First-principles data

Task: estimate the r2SCAN meta-GGA result for Pd₈Ti₂Sc in C2/m, #12.
Answer: average partial charge on scandium by Bader partitioning 1.66 e, average partial charge on titanium by Bader partitioning 1.55 e and average partial charge on palladium by Bader partitioning -0.60 e